First-principles data

According to r2SCAN+rVV10, Fddd Ag2SeO4(011) with a Pnma LaYO3(100) overlayer has a work of separation of 1.24 J/m², a shortest distance across of 2.12 Å and an interface dipole of -0.12 eV.
At the r2SCAN+rVV10 level, Fm-3m Cu(100) with a P21/c Pd7Se2(001) overlayer shows a work of separation of 2.67 J/m², a shortest distance across of 2.47 Å and a contact potential of 0.421 eV.
At the r2SCAN+rVV10 level, Pnnm InS(101) with a P63/mmc Ti(10-11) overlayer (remark: this method failed a lab check: work of separation) shows a work of separation of 3.52 J/m².
According to r2SCAN+rVV10, Imm2 Cu2GeTe3(101) with a P-3m1 TiSe2(0001) overlayer has a work of separation of 0.524 J/m², a shortest distance across of 2.42 Å and a contact potential of 0.986 eV.
According to r2SCAN+rVV10, Pb(111) on V-ended V2AlC(0001) (211 MAX structure) has a work of separation of 2.74 J/m², a work of adhesion (at most twice the metal's surface energy) of 0.931 J/m², a contact angle of 0 degrees and a spacing of 2.35 Å.
According to r2SCAN+rVV10, F-43m GaSb(110) with a Fm-3m ScS(100) overlayer (remark: this method failed a lab check: work of separation) has a work of separation of 0.739 J/m².
At the r2SCAN+rVV10 level, AgMg(110) on a WC-terminated ζ-Fe2N-type W2C(110) substrate shows a work of separation of 2.43 J/m², a work of adhesion (at most twice the metal's surface energy) of 2.18 J/m², a contact angle of 0 degrees and a spacing of 1.84 Å.
According to r2SCAN+rVV10, Fd-3m MgAl2O4(110) with a Pa-3 SrN2O6(110) overlayer, fit 2 has a work of separation of 0.944 J/m², a shortest distance across of 1.87 Å and an interface dipole of 0.314 eV.
According to r2SCAN+rVV10, Fm-3m Mg2Sn(111) with a Cmcm TiSi2(010) overlayer (remark: this method failed a lab check: work of separation) has a work of separation of 1.34 J/m².
According to r2SCAN+rVV10, F-43m ScPtSb(110) with a P-4m2 InGaP2(112) [zincblende (110)] overlayer has a work of separation of 1.32 J/m², a shortest distance across of 2.42 Å and an interface dipole of 0.39 eV.
According to r2SCAN+rVV10, Os(0001) on a delafossite-type PtCoO2(11−20) substrate has a work of separation of 3.08 J/m², a work of adhesion (at most twice the metal's surface energy) of 3.08 J/m², a contact angle of 99 degrees and a spacing of 2.08 Å.
According to r2SCAN+rVV10, P63/mcm Ta5N6(10-10) with a Cmcm TiSi2(010) overlayer has a work of separation of 4.35 J/m², a shortest distance across of 2.07 Å and a contact potential of -0.354 eV.
According to r2SCAN+rVV10, I-42d CuGaS2(110) with a Fm-3m PbSe(110) overlayer has a work of separation of 0.580 J/m², a shortest distance across of 2.44 Å and an interface dipole of -1.11 eV.
According to r2SCAN+rVV10, Pd(001) on an orthorhombic perovskite-type YAlO3(100) substrate (remark: this method failed a lab check: a work of adhesion's change between two substrates) has a work of separation of 1.44 J/m², a work of adhesion (at most twice the metal's surface energy) of 1.44 J/m² and a contact angle of 108 degrees.
According to r2SCAN+rVV10, P-4m2 AlInP2(001) [zincblende (100)] with a Cmc21 SrBi2Ta2O9(100) overlayer has a work of separation of 1.23 J/m², a shortest distance across of 2.15 Å and an interface dipole of 1.17 eV.
At the r2SCAN+rVV10 level, Pnma Ca2Ge(001) with a C2/c Y2SiO5(11-1) overlayer shows a work of separation of 1.25 J/m², a shortest distance across of 2.20 Å and an interface dipole of -1.34 eV.
According to r2SCAN+rVV10, Fm-3m Co(100) on I-42m Zr3GeO8(001) (remark: this method failed a lab check: work of separation) has a work of separation of 1.58 J/m².
According to r2SCAN+rVV10, Pnnm FeP2(001) with a Pnma SrZnO2(001) overlayer has a work of separation of 1.68 J/m², a shortest distance across of 1.89 Å and an interface dipole of -0.993 eV.
At the r2SCAN+rVV10 level, P63/mmc Ti(10-10) on I41/amd YSi2(103) shows a work of separation of 3.42 J/m², a shortest distance across of 2.43 Å and a contact potential of -0.301 eV.
According to r2SCAN+rVV10, Imma BaAg2(011) with a Fm-3m HfN(100) overlayer has a work of separation of 1.23 J/m², a shortest distance across of 2.54 Å and a contact potential of -0.0838 eV.
At the r2SCAN+rVV10 level, R3m GeTe(11-20) with a Pm-3m NbRh3(100) overlayer (remark: this method failed a lab check: work of separation) shows a work of separation of 3.03 J/m².
According to r2SCAN+rVV10, Pm-3m TiRu(110) with a Fm-3m Pt(110) overlayer, fit 4 has a work of separation of 5.18 J/m², a shortest distance across of 2.46 Å and a contact potential of 1.06 eV.
At the r2SCAN+rVV10 level, Cmcm KCuO2(010) with a R3m InSe(0001) overlayer shows a work of separation of 0.16 J/m², a shortest distance across of 3.27 Å and an interface dipole of 1.08 eV.
According to r2SCAN+rVV10, Pnma GeS(100) with a C2/c Nb2O5(100) overlayer has a work of separation of 0.327 J/m², a shortest distance across of 2.09 Å and an interface dipole of -0.199 eV.